First-principles data

r²SCAN+rVV10 with HSE06 band edges run on monoclinic Zn3Te2Se in Cc, tellurium-on-zinc antisite defect, 4a position with (x, y, z) = (0.03, 0.42, 0.02) finished: unpaired electrons (charge +2) = 0.00, unpaired electrons (charge +1) = 1, unpaired electrons (charge 0) = 0.00, unpaired electrons (charge -1) = 1, unpaired electrons (charge -2) = 0.00
r²SCAN with HSE06 band edges run on wurtzite GaN in P63mc, Ru on Ga's site (remark: further charges may be stable) finished: unpaired electrons (charge +3) = 2, unpaired electrons (charge +2) = 1, unpaired electrons (charge +1) = 0.00, unpaired electrons (charge 0) = 1
r²SCAN with HSE06 band edges run on orthorhombic LaCuHf2N4 in Cmcm, substitutional magnesium on the lanthanum site (remark: further charges may be stable) finished: unpaired electrons (charge 0) = 1, unpaired electrons (charge -1) = 0.00
r²SCAN+rVV10 with HSE06 band edges run on stibioclaudetite (SbAsO3) in P21/c, substitutional tin on the antimony site finished: unpaired electrons (charge +1) = 0.00, unpaired electrons (charge 0) = 1, unpaired electrons (charge -1) = 0.00
r²SCAN with HSE06 band edges run on marcasite-type FeSe2 in Pnnm, iron vacancy defect (remark: further charges may be stable) finished: unpaired electrons (charge 0) = 2, unpaired electrons (charge -1) = 1, unpaired electrons (charge -2) = 0.00
r²SCAN with HSE06 band edges run on InF3 in R-3c, interstitial In (remark: further charges may be stable) finished: unpaired electrons (charge +3) = 0.00, unpaired electrons (charge +2) = 1, unpaired electrons (charge +1) = 0.00
r²SCAN with HSE06 band edges run on monoclinic Ca3Ge2P4 in P21/c, substitutional silicon on the phosphorus site, Wyckoff position 4e at (0.49, 0.2, 0.77) finished: unpaired electrons (charge 0) = 1, unpaired electrons (charge -1) = 0.00
r²SCAN with HSE06 band edges run on chalcopyrite CdGeP2 in I-42d, germanium-on-cadmium antisite defect finished: unpaired electrons (charge +2) = 0.00, unpaired electrons (charge +1) = 1, unpaired electrons (charge 0) = 0.00
r²SCAN with HSE06 band edges run on cubic HfV2O7 in Pa-3, substitutional aluminum on the hafnium site (remark: further charges may be stable) finished: unpaired electrons (charge 0) = 1, unpaired electrons (charge -1) = 0.00
r²SCAN with HSE06 band edges run on yttrium gallium garnet (Y3Ga5O12), yttrium-on-gallium antisite defect, 16a position with (x, y, z) = (0, 0, 0) finished: unpaired electrons (charge +1) = 1, unpaired electrons (charge 0) = 0.00
r²SCAN with HSE06 band edges run on pseudocubic Si3P4 in P-43m, substitutional oxygen on the phosphorus site finished: unpaired electrons (charge +1) = 0.00, unpaired electrons (charge 0) = 1, unpaired electrons (charge -1) = 0.00
r²SCAN with HSE06 band edges run on RbNa2BO3 in Pmmn, Ba on Rb's site (remark: further charges may be stable) finished: unpaired electrons (charge +1) = 0.00, unpaired electrons (charge 0) = 1